Computed values

Formula; Symmetry; System; Functional; Energy in BEEF-vdW above the mixture of its competing phases [meV per atom]
Pd5As3; P21/m; compare: mixture; BEEF-vdW against the same mixture relaxed again; -3